Calculated properties

With r2SCAN+rVV10, we obtain for NdSe2 (space group P21/c, no. 14) (remark: 4f moments left out) a magnetic moment of 0.00 μB/atom.

Calculations on ScHf3N4Te2 (space group P-3m1, no. 164) with DFT-r2SCAN yield a magnetic moment of 0.00 μB/atom.

Calculations on LuReN3 (space group Pnma, no. 62) with DFT-r2SCAN yield a magnetic moment of 0.00 μB/atom.

With HSEsol, we obtain for AlSi2ON3 (space group P63/m, no. 176) a magnetic moment of 0.00 μB/atom.

Calculations on MgTiNb (space group Cmme, no. 67) with DFT-r2SCAN yield a magnetic moment of 0.00 μB/atom.

Calculations on Cs3Au3Bi2 (space group C2/c) with DFT-r2SCAN yield a magnetic moment of 0.00 μB/atom.

Calculations on C16H16CoN2O4 (space group P-1, no. 2) with r2SCAN+rVV10 yield a magnetic moment of 0.00 μB/atom.

With DFT-r2SCAN, we obtain for La2Cr2B3 (space group Cmm2) a magnetic moment of 0.03 μB/atom.

Calculations on Pd9S8 (space group Fm-3m) with DFT (LDA) yield a magnetic moment of 0.00 μB/atom.

With DFT-r2SCAN, we obtain for CoNiIr4 (space group Cmc21) a magnetic moment of 0.00 μB/atom.

Calculations on HBO2 (space group C2) with DFT-r2SCAN yield a magnetic moment of 0.00 μB/atom.

Calculations on ZrBr2 (space group P63/mmc, no. 194) with HSE06+D3 yield a magnetic moment of 0.00 μB/atom.

Calculations on VCr2Ge (space group P42/mmc, no. 131) with DFT-r2SCAN yield a magnetic moment of 0.00 μB/atom.

With DFT-r2SCAN, we obtain for InSnTaO6 (space group P312, no. 149) a magnetic moment of 0.00 μB/atom.

With DFT-r2SCAN, we obtain for Ga4GeSb2Se (space group I-42m, no. 121) a magnetic moment of 0.00 μB/atom.

With r2SCAN+rVV10, we obtain for BiMoS3 (space group P21, no. 4) a magnetic moment of 0.00 μB/atom.